Calculated properties

With DFT-r2SCAN, we obtain for Pt3Mo (No. 166) a cell volume V (hexagonal axes, Z = 3) of 183.4 Å³ and a volume per atom of 15.28 Å³.